Computed values

crystal  space group  case  functional  remark  result  observed
TcCuTlF6  P312, no. 149  -  r2SCAN shifted to the HSE06 gap  -  absorption threshold for vertical transitions at α = 10 μm⁻¹ 1.88 eV; ideal PCE at 0.5 μm absorber thickness (direct transitions only) 18.5 %  -
AlIn2BN4  Amm2, no. 38  -  DFT (PBEsol)  -  lowest zone-centre optic mode frequency (negative when imaginary) -357.0 1/cm  -
GaTiMn2  P4/mmm, no. 123  -  PBEsol+DMFT at 600 K with a fixed double counting  -  magnetic-ion character at the poorer band edge in DMFT, set to 0 if gapless or if a wide band determines the gap 0.00 %; average long-lived magnetic moment of the Mn atoms from DMFT 1.73 μ_B  -
Cs3AsTe3  P21/m  -  r2SCAN+rVV10  -  rigidity modulus 6 GPa; E 15 GPa  -
NbTaW2Si2  Fmm2  -  DFT (PBEsol)  -  bulk resistivity at room temperature 47.7 μΩ-cm  -
TiSrBaSe4  P21/m, no. 11  -  r2SCAN+rVV10 shifted to the HSE06 gap  -  computed energy difference ΔE (absorption onset minus band gap) 0.14 eV; absorption threshold for vertical transitions at α = 10 μm⁻¹ 3.00 eV; direct contribution to the absorption coefficient at 589 nm 0.00 per μm; ideal PCE at 0.5 μm absorber thickness (direct transitions only) 8.2 %  -
Sr3V5S11  C2/c  -  DFT (r2SCAN)  -  atomic volume 20.3 Å3/atom  -
BeS(110) with a HfB2(10-11) overlayer  -  -  r2SCAN+rVV10  this method failed a lab check: work of separation  interface separation energy 1.19 J/m^2  -
VTe4  P4/mcc, no. 124  -  r2SCAN+rVV10  -  B/G ratio 1.67; longitudinal elastic wave velocity (vl) 3.19 km s⁻¹; transverse speed of sound 1.84 km s⁻¹; average sound velocity 2.04 km s⁻¹; θD 197 K; minimum phonon thermal conductivity 0.40 W/mK  -
Co5V4Sb5  I-4, no. 82  -  PET-OMat-S (machine-learned potential)  without LO-TO splitting  highest phonon wavenumber at q = 0 (without LO–TO splitting) 320 1/cm  -
Sb  Pm-3m, no. 221  -  r2SCAN+rVV10  -  incompressibility 63 GPa  Sb (rhombohedral, R-3m): bulk modulus 38.2 GPa
Au3Rb6BrCl2  C2/m, no. 12  -  r2SCAN+rVV10  -  energy above hull (E_hull) 64 meV per atom; cohesion energy 2.87 eV atom⁻¹; mass density 4.52 g/cm^3; energy of formation including the spin-orbit interaction -1.122 eV atom⁻¹  -
bixbyite In2O3  Ia-3, no. 206  In-site Ge adjacent to In-site Ge (GeIn–GeIn)  hybrid DFT (HSE06)  -  Eb (Fermi level at the host's own trapped hole's level, isolated defects minus complex) -0.50 eV; Eb (Fermi level in the middle of the gap, isolated defects minus complex) -0.50 eV; Eb (Fermi level at the conduction band minimum, isolated defects minus complex) -0.50 eV; Eb (neutral pair from neutral constituents, isolated defects minus complex) -0.50 eV  -
Pb3Bi4Te6  R-3m  interstitial H  r2SCAN+rVV10  -  binding energy Eb of one inserted H atom -1.05 eV; partial atomic volume of a single added H atom 16.0 Å^3; change in total magnetization of the cell upon insertion of one H atom 0.00 μ_B  -
Cu2STe  I-42d  -  hybrid DFT (HSE06)  -  computed band-gap energy 0.00 eV  -
Nb4Ba3O12  Im-3m, no. 229  -  DFT (r2SCAN)  -  nearest-neighbour Nb–O distance 2.03 Å; nearest-neighbour Ba–O distance 2.82 Å  -